At the r2SCAN+rVV10 level, triclinic C14H20O2S in P1, no. 1 shows a nearest neighbours (H–O) of 0.98 Å, a nearest neighbours (C–H) of 1.08 Å, a nearest neighbours (C–C) of 1.33 Å and a nearest neighbours (O–S) of 1.52 Å.

At the r2SCAN+U level, tetragonal Sr2NiWO6(001) (terminated by Sr2O2 over NiWO4 and, on the other side, terminated by NiWO4 over Sr2O2) shows a mean surface energy of 1.33 J/m², a filled surface states above valence top of 0.69 eV and a mean tensile surface stress averaged over directions of 1.7 N/m.

According to r2SCAN+U and HSE06, trigonal CoSbAsO6 in P-31c, no. 163 has an electronic permittivity of 3.85, an ionic permittivity of 6.74, a refractive index of 1.96, a birefringence of 0.156, a reflectance below the gap of 0.105 and an electronic polarisability of 11.3 Å³ per formula unit.

At the r2SCAN level, Fe2CoZnC in C2/m shows a field gradient Vzz (Fe) of -11.0 ×10²¹ V/m², a field gradient's asymmetry (Fe) of 0.20, a field gradient Vzz (Co) of -7.19 ×10²¹ V/m², a field gradient's asymmetry (Co) of 0.44, a quadrupole coupling size (Co) of 73.0 MHz and a highest NQR line (Co) of 15.3 MHz.

According to PBEsol, monoclinic P2Se5 in P21/c, no. 14 has a formation energy of 0.01 eV per atom.

At the r2SCAN level, orthorhombic La2YTaO7 in Cmcm, no. 63 shows a shear modulus of 76.2 GPa, a Young's modulus of 196 GPa, a Poisson ratio of 0.28, a density of 6.82 g/cm³, a hydrostatic bulk modulus of 146 GPa and a universal anisotropy index of 0.28.

At the HSE06 level, SrGe8 in P-3m1 shows a density of 5.16 g/cm³ and an energy above competing phases of 32 meV/atom.

According to r2SCANh, orthorhombic BiSc7Al24N32 in Cmm2, no. 35 has a calculated band gap with spin-orbit coupling of 1.39 eV, a density of 3.65 g/cm³ and an energy above competing phases of 258 meV/atom.

At the r2SCAN level, hexagonal CaPt5(10-11) in P6/mmm, no. 191 (terminated by half a plane of Pt over Pt and Pt) shows a work function of 5.07 eV.

At the HSE06 level, monoclinic Ca2Si5N8 in Cc, no. 9 shows a volume of 12.0 Å³ per atom.

At the r2SCAN level, tetragonal Cu4HfSe4 in I-42m, no. 121 (remark: signs depend on the cell's orientation) shows a second-harmonic coefficient (d14) of -47.4 pm/V.

At the r2SCAN shifted to the HSE06 gap level, β-AgGaO2 shows a refractive index at 589 nm (along a) of 2.19, a refractive index at 589 nm (along b) of 2.34 and a refractive index at 589 nm (along c) of 2.26.

According to r2SCAN, scheelite-type HfGeO4 has an electron self-trapping energy of 0.56 eV, a depth of the self-trapped electron's level of 2.02 eV and a self-trapping energy of an electron on a metal or metalloid of 0.56 eV.

According to r2SCANh+SOC, rhombohedral Ag8SF6 in R-3, no. 148 (+1.5% biaxial strain in the (10-10) plane) has a calculated smallest direct gap of 1.113 eV, an energy relative to the unstrained cell of 0.718 meV/atom and a mean in-plane stress, positive in tension of 0.460 GPa.

According to r2SCAN+rVV10, triclinic C20H18F4N2NiO6 in P-1, no. 2 has an elastic constant (C11) of 20.8 GPa, an elastic constant (C12) of 15.0 GPa, an elastic constant (C13) of 19.3 GPa, an elastic constant (C22) of 25.6 GPa, an elastic constant (C23) of 19.4 GPa and an elastic constant (C33) of 30.8 GPa.

At the r2SCAN with HSE06 band edges level, a H interstitial (H_i) in hexagonal tungsten bronze-type AlF3 shows a zero phonon line (hole capture at charge 0) of 6.80 eV, a relaxation energy (hole capture at charge 0) of 5.06 eV, an emission peak if radiative (hole capture at charge 0) of 1.74 eV and an emission width at 300 K (hole capture at charge 0) of 1.28 eV.